Task: estimate the r2SCAN result for Ga2Au3Ag3 (Cmcm).
Answer: mean atoms-in-molecules (AIM) basin volume for Ag 17.4 Å³, mean atoms-in-molecules (AIM) basin volume for Au 20.9 Å³ and mean atoms-in-molecules (AIM) basin volume for Ga 13.8 Å³

Q: What does r2SCAN+rVV10 give for CrInTe4 (C2/m)?
A: The mean atoms-in-molecules (AIM) basin volume for In is 20.4 Å³, the mean atoms-in-molecules (AIM) basin volume for Cr is 12.6 Å³ and the mean atoms-in-molecules (AIM) basin volume for Te is 33.9 Å³.

Q: What does r2SCAN give for Sn5Bi (P6/mmm)?
A: The mean atoms-in-molecules (AIM) basin volume for Sn is 28.3 Å³ and the mean atoms-in-molecules (AIM) basin volume for Bi is 31.0 Å³.

Q: What does r2SCAN give for NiFe3Hf4 (Pmmm)?
A: The mean atoms-in-molecules (AIM) basin volume for Hf is 14.0 Å³, the mean atoms-in-molecules (AIM) basin volume for Fe is 17.2 Å³ and the mean atoms-in-molecules (AIM) basin volume for Ni is 17.4 Å³.

Task: estimate the r2SCAN+rVV10 result for BaCoGe (P4/nmm).
Answer: mean atoms-in-molecules (AIM) basin volume for Ba 41.1 Å³, mean atoms-in-molecules (AIM) basin volume for Co 14.5 Å³ and mean atoms-in-molecules (AIM) basin volume for Ge 27.6 Å³

Task: estimate the r2SCAN result for AlZn2Sc (P4/mmm).
Answer: mean atoms-in-molecules (AIM) basin volume for Sc 11.3 Å³, mean atoms-in-molecules (AIM) basin volume for Zn 18.8 Å³ and mean atoms-in-molecules (AIM) basin volume for Al 17.4 Å³

Task: estimate the r2SCAN result for Sr3OS2 (C2/c).
Answer: mean atoms-in-molecules (AIM) basin volume for Sr 18.8 Å³, mean atoms-in-molecules (AIM) basin volume for O 21.7 Å³ and mean atoms-in-molecules (AIM) basin volume for S 34.0 Å³

Q: What does r2SCAN give for Mn3Hf (P3m1)?
A: The mean atoms-in-molecules (AIM) basin volume for Hf is 15.6 Å³ and the mean atoms-in-molecules (AIM) basin volume for Mn is 15.5 Å³.

Q: What does r2SCAN give for Ga12MgY4 (Im-3m)?
A: The mean atoms-in-molecules (AIM) basin volume for Y is 16.2 Å³, the mean atoms-in-molecules (AIM) basin volume for Mg is 6.5 Å³ and the mean atoms-in-molecules (AIM) basin volume for Ga is 21.5 Å³.

Q: What does r2SCAN give for CuPt2Mg (Cmmm)?
A: The mean atoms-in-molecules (AIM) basin volume for Mg is 4.9 Å³, the mean atoms-in-molecules (AIM) basin volume for Pt is 20.8 Å³ and the mean atoms-in-molecules (AIM) basin volume for Cu is 10.9 Å³.

Task: estimate the r2SCAN+rVV10 result for Na2HgSe2 (I4/mmm).
Answer: mean atoms-in-molecules (AIM) basin volume for Na 10.4 Å³, mean atoms-in-molecules (AIM) basin volume for Hg 37.5 Å³ and mean atoms-in-molecules (AIM) basin volume for Se 41.8 Å³

Task: estimate the r2SCAN result for SnAlAsO6 (P-31c).
Answer: mean atoms-in-molecules (AIM) basin volume for Al 3.1 Å³, mean atoms-in-molecules (AIM) basin volume for Sn 10.0 Å³, mean atoms-in-molecules (AIM) basin volume for As 5.7 Å³ and mean atoms-in-molecules (AIM) basin volume for O 11.6 Å³

Task: estimate the r2SCAN result for Bi3ScMo2O12 (C2/c).
Answer: mean atoms-in-molecules (AIM) basin volume for Bi 17.7 Å³, mean atoms-in-molecules (AIM) basin volume for Sc 8.9 Å³, mean atoms-in-molecules (AIM) basin volume for Mo 10.1 Å³ and mean atoms-in-molecules (AIM) basin volume for O 14.3 Å³

Task: estimate the r2SCAN result for ZnSr2SbO6 (P2_1/c).
Answer: mean atoms-in-molecules (AIM) basin volume for Sr 15.9 Å³, mean atoms-in-molecules (AIM) basin volume for Zn 8.0 Å³, mean atoms-in-molecules (AIM) basin volume for Sb 8.6 Å³ and mean atoms-in-molecules (AIM) basin volume for O 13.1 Å³

Task: estimate the r2SCAN result for Remeika phase Sn13Ir4Sm3.
Answer: mean atoms-in-molecules (AIM) basin volume for Sm 19.6 Å³, mean atoms-in-molecules (AIM) basin volume for Ir 23.7 Å³ and mean atoms-in-molecules (AIM) basin volume for Sn 23.6 Å³

Q: What does r2SCAN+U give for NpScSr2O6 (P2_1/c)?
A: The mean atoms-in-molecules (AIM) basin volume for Sr is 16.6 Å³, the mean atoms-in-molecules (AIM) basin volume for Sc is 8.4 Å³, the mean atoms-in-molecules (AIM) basin volume for Np is 14.6 Å³ and the mean atoms-in-molecules (AIM) basin volume for O is 14.4 Å³.

Task: estimate the r2SCAN result for LaPtTl (P-62m).
Answer: mean atoms-in-molecules (AIM) basin volume for La 21.9 Å³, mean atoms-in-molecules (AIM) basin volume for Pt 26.8 Å³ and mean atoms-in-molecules (AIM) basin volume for Tl 25.0 Å³

Task: estimate the r2SCAN result for NaBiW2O8 (I-4).
Answer: mean atoms-in-molecules (AIM) basin volume for Na 8.2 Å³, mean atoms-in-molecules (AIM) basin volume for Bi 16.4 Å³, mean atoms-in-molecules (AIM) basin volume for W 10.1 Å³ and mean atoms-in-molecules (AIM) basin volume for O 14.3 Å³

Task: estimate the r2SCAN result for MnTa5 (Cmmm).
Answer: mean atoms-in-molecules (AIM) basin volume for Ta 17.6 Å³ and mean atoms-in-molecules (AIM) basin volume for Mn 14.9 Å³

Task: estimate the r2SCAN result for Zr8Ni3Au (C222).
Answer: mean atoms-in-molecules (AIM) basin volume for Zr 18.6 Å³, mean atoms-in-molecules (AIM) basin volume for Ni 18.2 Å³ and mean atoms-in-molecules (AIM) basin volume for Au 24.7 Å³

Task: estimate the r2SCAN result for Pd9Mn2Ta (P4/mmm).
Answer: mean atoms-in-molecules (AIM) basin volume for Ta 12.6 Å³, mean atoms-in-molecules (AIM) basin volume for Mn 11.1 Å³ and mean atoms-in-molecules (AIM) basin volume for Pd 16.1 Å³

Task: estimate the r2SCAN+rVV10 result for C18H18CoN4O6 (P-1).
Answer: mean atoms-in-molecules (AIM) basin volume for N 13.3 Å³, mean atoms-in-molecules (AIM) basin volume for H 5.0 Å³, mean atoms-in-molecules (AIM) basin volume for Co 9.1 Å³, mean atoms-in-molecules (AIM) basin volume for C 10.1 Å³ and mean atoms-in-molecules (AIM) basin volume for O 15.7 Å³

Q: What does r2SCAN give for Pt2PdNb (Pmmn)?
A: The mean atoms-in-molecules (AIM) basin volume for Nb is 11.9 Å³, the mean atoms-in-molecules (AIM) basin volume for Pd is 14.8 Å³ and the mean atoms-in-molecules (AIM) basin volume for Pt is 17.6 Å³.

Task: estimate the r2SCAN result for Ti3Ga4 (I4/mmm).
Answer: mean atoms-in-molecules (AIM) basin volume for Ti 11.8 Å³ and mean atoms-in-molecules (AIM) basin volume for Ga 19.1 Å³